ZnThN2 in P63/mmc by r2SCAN → formation energy -1.12 eV/atom
monoclinic BeNa2B2O5 in #5 by r2SCAN → formation energy -2.46 eV/atom
tetragonal CoThSi in #109 by PBEsol → formation energy -0.72 eV/atom
Heusler InCu2Ce by PBE → formation energy -0.25 eV/atom
orthorhombic TiCs2Cl4 in #63 by r2SCAN → formation energy -2.10 eV/atom
trigonal TiHf2CN2 in #164 by PBEsol → formation energy -1.59 eV/atom
tetragonal Bi2LaO4Br in #123 by r2SCAN → formation energy -2.12 eV/atom
KBaPO4 in I-4 by PBE → formation energy -2.45 eV/atom
monoclinic AgAsO2 in #5 by AM05 → formation energy -0.68 eV/atom
tetragonal SnZr2 in #139 by r2SCAN → formation energy -0.53 eV/atom
orthorhombic PdCoLiF6 in #65 by r2SCAN → formation energy -2.15 eV/atom
Li2EuCu2 in I4/mmm by r2SCAN → formation energy -0.01 eV/atom
triclinic AlLi2NaF6 in #2 by r2SCAN+rVV10 → formation energy -3.49 eV/atom
cubic ReTa in #221 by r2SCAN → formation energy -0.51 eV/atom
monoclinic H2S3O4Cl8 in #5 by r2SCAN+D4 → formation energy -0.64 eV/atom
NaSb(PO4)2 in R-3 by r2SCAN → formation energy -2.10 eV/atom
tetragonal MnMgTe2 in #122 by PBE → formation energy -0.49 eV/atom
MgZnSSe in P3m1 by r2SCAN → formation energy -1.19 eV/atom
tetragonal SnCdY in #139 by r2SCAN → formation energy -0.60 eV/atom
monoclinic ZrPdCl8 in #3 by HSE06+D3 → formation energy -1.21 eV/atom
triclinic NbCa3LiN4 in #2 by r2SCANh → formation energy -1.21 eV/atom
Si2PF11 in P3m1 by r2SCAN+rVV10 → formation energy -3.14 eV/atom
trigonal Cr3Ag2Se5STe in #157 by rev-vdW-DF2 (remark: doubtful: it includes the strain energy of another functional's geometry) → formation energy -0.30 eV/atom
orthorhombic HfO2 in #31 by PBE0 → formation energy -3.61 eV/atom [measured: HfO2 (phase not stated): formation enthalpy -1114 kJ/mol (298 K)]